Computed values

Y2ScCu6 (P6/mmm) / r2SCAN meta-GGA / E above hull: 46 meV/atom / cohesive energy (E_coh): 4.16 eV per atom / D(EF): 0.61 per eV per atom / Sommerfeld parameter γ from the bare DOS at EF: 12.87 mJ/(mol K²) / theoretical density: 6.44 g/cc
Ti4Pd4Zn (I4/mmm) / r2SCAN meta-GGA / E above hull: 90 meV/atom / cohesive energy (E_coh): 4.54 eV per atom / D(EF): 0.79 per eV per atom / Sommerfeld parameter γ from the bare DOS at EF: 16.83 mJ/(mol K²) / theoretical density: 8.25 g/cc
Sr4LaTe5 (I4/mmm) / r2SCAN+rVV10 / E above hull: 19 meV/atom / cohesive energy (E_coh): 4.43 eV per atom / D(EF): 0.21 per eV per atom / Sommerfeld parameter γ from the bare DOS at EF: 5.0 mJ/(mol K²) / theoretical density: 5.19 g/cc / ΔHf (incl. SOC): -1.974 eV per atom
Pa2CCl2 (R-3m) / r2SCAN+rVV10 / E above hull: 0.0 meV/atom / cohesive energy (E_coh): 6.27 eV per atom / D(EF): 0.40 per eV per atom / Sommerfeld parameter γ from the bare DOS at EF: 4.65 mJ/(mol K²) / theoretical density: 8.45 g/cc / ΔHf (incl. SOC): -1.479 eV per atom